DFT results

## orthorhombic S₂Si
TASK results
calculated smallest direct gap: 4.646 eV

## orthorhombic MgSiN2 (space group Pna21)
r2SCAN, of the electrons alone, at long wavelengths results
birefringence: 0.030
refractive index: 2.018

## R-3m Bi (01-12) deposited on Pa-3 MgSe₂ (100)
r2SCAN+rVV10 results
remark: this method failed a lab check: work of separation
work of separation: 0.47 J/m²

## Bi₃SbY₄ (space group P2/c, monoclinic)
r2SCAN+rVV10 results
plasma frequency: 2.07 eV
rms Fermi velocity: 6.64 ×10⁵ m/s
resistivity times mean free path: 79.0 ×10⁻¹⁶ Ω m²
lowest plasma frequency: 2.01 eV
highest plasma frequency: 2.17 eV
resistivity times mean free path along best axis: 72.2 ×10⁻¹⁶ Ω m²

## amorphous B54C46 at 1.868 g/cm³
r2SCAN+rVV10 results
remark: a learned potential made the glass
Young's modulus: 186.212 GPa
mean coordination: 3.790
mean bond length: 1.623 Å
formation energy: 0.406 eV/atom
pressure: -4.078 GPa

## Co₄Ge₃Mg₃ (space group P4/nmm, tetragonal)
r2SCAN results
net moment: 0.22 μB/atom

## Mg₃MnS₄ (space group P2/c, monoclinic)
r2SCAN results
vibrational free energy (50 K): 40 meV/atom
vibrational free energy (100 K): 38 meV/atom
vibrational free energy (200 K): 25 meV/atom
vibrational free energy (298 K): 1 meV/atom
vibrational free energy (600 K): -111 meV/atom
vibrational free energy (1000 K): -320 meV/atom

## BCNiZr (space group P4/nmm, tetragonal)
r2SCAN results
phonon energy below which half of the resistivity at 77 K lies: 21 meV

## Mn₃MoPd₁₂ (space group P4/mmm, tetragonal), at 6 GPa
PBEsol results
change in volume: -2.822 %

## Sc₄SeTe₄ (space group C2/m, monoclinic)
r2SCAN+rVV10 results
remark: metallic, and in good metals electrons carry most of the heat
bulk over shear modulus: 1.45
longitudinal sound speed: 4.38 km/s
transverse sound speed: 2.62 km/s
mean sound speed: 2.90 km/s
Debye temperature: 292 K
minimum lattice thermal conductivity: 0.61 W/(m K)

## AgCo(10-10) slab (space group P-3m1, trigonal), 9.3 Å film
PBEsol results
surface energy: 1.18 J/m2

## Al₂Ba₃Zn₂ (space group Pbcm, orthorhombic)
r2SCAN results
field gradient Vzz (Zn): 6.15 ×10²¹ V/m²
field gradient's asymmetry (Zn): 0.31
quadrupole coupling size (Zn): 18.2 MHz
highest NQR line (Zn): 5.34 MHz

## Ga₄MnRh₃ (space group I4/mmm, tetragonal), neutral vacancy on the Mn sublattice (V_Mn), Mn-rich
r2SCAN results
defect formation energy: -0.21 eV

## Ca3Ga2O6 (space group I4/mmm), at 9 GPa
evGW0@PBEsol results
calculated smallest direct gap: 4.880 eV

## LaPtAuSi2 (space group P4/nmm)
r2SCAN results
states at the Fermi level: 0.29 per eV per atom

## F₂H₄O (space group P2₁/c, monoclinic)
r2SCAN+rVV10 results
electron mass (at 6° from the normal to the ab plane): 0.54 m_e
electron mass (along b): 0.57 m_e
electron mass (at 6° from a): 0.58 m_e

## Ca2SnGeN4 (space group Pmn21)
r2SCAN results
electron Frohlich coupling: 0.596
electron polaron binding: 43 meV
electron polaron mass: 0.24 m_e
mean longitudinal polar phonon: 71 meV

## Cl₂CoF₂K₂ (space group C2/m, monoclinic)
r2SCAN+U results
magnetisation: 0.24 T

## FeB-type LaSi
vdW-DF-cx results
net moment: 0.00 μB/atom

## PdTaTe₂ (space group P2₁/c, monoclinic)
r2SCAN+rVV10 results
resistivity times mean free path along worst axis: 103 ×10⁻¹⁶ Ω m²

## CaNiO₇P₂ (space group P-1, triclinic), at 300 K
r2SCAN+U results
lattice thermal conductivity: 2.2 W/(m K)
isotopically pure lattice thermal conductivity: 2.2 W/(m K)
lattice thermal conductivity in 100 nm grains: 2.0 W/(m K)
lattice thermal diffusivity: 0.91 mm²/s
isochoric heat capacity: 2.42 MJ/(m³ K)
heat capacity weighted anharmonic linewidth percent of frequency: 3.2

## Ba2CaMg16 (space group R3m)
r2SCAN results
states at the Fermi level per eV per atom of its element (Ba 5d): 1.24
states at the Fermi level per eV per atom of its element (Ca 3d): 0.61

## B₂CaS₆Sn (space group R-3, rhombohedral)
r2SCAN results
remark: without LO-TO splitting
top optical phonon: 839 cm-1

## F₂FeO₂Sb (space group C2/c, monoclinic)
r2SCAN+U and PBEsol+U results
electronic permittivity: 5.47
ionic permittivity: 14.0
refractive index: 2.34
birefringence: 0.572
reflectance below the gap: 0.161
electronic polarisability: 11.4 Å³ per formula unit